DFT results

GaPtSr in P-6m2 | vdW-DF-C09 | unit cell volume 70.37 Å³ | number of atoms in the cell 3 | volume per atom 23.46 Å³
MnMg₂F₆ in P-31m | r2SCAN+rVV10 | unit cell volume (9 atoms) 101.9 Å³
La3InSi in Pm-3m | PET-OMat-S (machine-learned potential) | volume of the conventional unit cell (Z = 1) 185.9 Å³
MoTi₂Ge in P4/mmm | r2SCAN meta-GGA | unit-cell volume 61.52 Å³ | number of formula units Z 1
Heusler Co2MnSi in Fm-3m | r2SCAN meta-GGA | unit cell volume (Z = 4) 174.1 Å³
MoWS₂Te₂ in P-6m2 | MACE-MPA-0+D3(BJ) (machine-learned potential) | unit-cell volume 124.7 Å³ | number of formula units Z 1
Bi₄S₃OCl₄ in P3m1 | BEEF-vdW | conventional cell volume (12 atoms) 356.8 Å³
Ca₂Cs₄Te₃S in Cm | DFT (PBEsol) | unit cell volume (20 atoms) 903.3 Å³
GaZn₂Sc in Cmcm | r2SCAN meta-GGA | unit cell volume 265.3 Å³ | number of formula units Z 4
Ru₃VB₄ in P6₃/m | DFT (PBE) | cell volume (Z = 2) 160.6 Å³
diamond cubic Sn | GFN1-xTB (tight binding) | cell volume (8 atoms) 275.4 Å³
CdHgTe2 in P3m1 | SevenNet-l3i5 (machine-learned potential) | volume of the unit cell 147.1 Å³ | number of atoms in the cell 4 | volume per atom 36.78 Å³
PdCo₂Fe₉ in P4/mmm | r2SCAN meta-GGA | cell volume 143.6 Å³ | number of atoms in the cell 12
CuLuBaS₃ in Cmcm | r2SCAN meta-GGA | cell volume V 540.0 Å³ | number of atoms in the cell 24 | volume per atom 22.50 Å³
TaDyPb₂O₆ in R3 | r2SCAN meta-GGA | volume of the conventional unit cell (hexagonal axes, 30 atoms) 441.0 Å³
ZnLiF₃ in Pm-3m | r2SCAN meta-GGA | cell volume V (Z = 1) 45.06 Å³
Sn₂TiS₃Se₃ in Cm | r2SCAN+rVV10 | volume of the conventional unit cell 426.8 Å³ | number of atoms in the cell 18
MgK₂GeSe₄ in I-42m | r2SCAN meta-GGA | cell volume (16 atoms) 434.5 Å³ | volume per atom 27.16 Å³
Ga4AlP4As in Imm2 | PBEsol+SOC | conventional cell volume (20 atoms) 413.3 Å³
Pb4La2O7 in P-1 | HSE06 hybrid DFT | unit-cell volume 548.3 Å³ | number of atoms in the cell 26
In₂TiHf₃C₂ in P3m1 | r2SCAN meta-GGA | cell volume 135.8 Å³ | number of atoms in the cell 8
Na3Ba7Pt2 in Cmmm | r2SCAN meta-GGA | cell volume (Z = 2) 1220 Å³ | volume per atom 50.83 Å³
AcAg2BSe4 in I222 | vdW-DF2 | unit cell volume 410.4 Å³ | number of atoms in the cell 16
Ag₂RbPS₄ in I-42m | HSEsol | unit-cell volume (16 atoms) 361.6 Å³
L12 Pt3Fe in Pm-3m | DFT (PBEsol) (remark: not the ground state) | unit cell volume 57.35 Å³ | number of formula units Z 1 | volume per atom 14.34 Å³
SnGe₂ in C2/m | GFN1-xTB (tight binding) | unit cell volume (Z = 4) 319.8 Å³
2H-InCuO₂ | PBE+D3(BJ) | volume of the conventional unit cell (Z = 2) 113.3 Å³
Zr₃Ca₂O₈ in C2/m | rigid-ion Morse (force field) | cell volume V 380.8 Å³ | number of atoms in the cell 26
VNiAgO₄ in Pnma | PBE+U | volume of the unit cell 341.3 Å³ | number of formula units Z 4 | volume per atom 12.19 Å³
SnCdCu₂Te₃Se in Cm | r2SCAN meta-GGA | volume of the conventional unit cell 459.5 Å³ | number of atoms in the cell 16
NbRu3Ge2 in P4/mmm | PET-OMAD-S (machine-learned potential) | volume of the unit cell 84.37 Å³ | number of atoms in the cell 6
CaPtTeO6 in P312 | r2SCAN meta-GGA | unit-cell volume (9 atoms) 117.6 Å³ | volume per atom 13.07 Å³